DFT results

formula; space group; system; functional; remark; result
Ga7Te10; R32; holes; r²SCAN + spin-orbit coupling; The undoped crystal's own electrons and holes change the coefficient by 10 μV/K or more up to 10¹⁹ per cm³ at 900 K, and the second set's often at heavier doping and lower temperature too. Those values hang on the gap, and on giving electrons and holes the same relaxation time. r2SCAN usually makes a gap too narrow. In the DFT code and without spin-orbit coupling, HSE06 gives these bands a gap of 1.58 eV; "S at carrier concentration 1e+18 cm⁻³ and T = 900 K 177 uV/K; S at carrier concentration 1e+19 cm⁻³ and T = 900 K 465 uV/K; S at carrier concentration 1e+20 cm⁻³ and T = 900 K 279 uV/K; S at carrier concentration 1e+21 cm⁻³ and T = 900 K 82 uV/K"
monoclinic CsHSO₄; -; n-type carriers; r²SCAN + spin-orbit coupling; -; "S at carrier concentration 1e+18 cm⁻³ and T = 900 K -547 uV/K; S at carrier concentration 1e+19 cm⁻³ and T = 900 K -350 uV/K; S at carrier concentration 1e+20 cm⁻³ and T = 900 K -166 uV/K"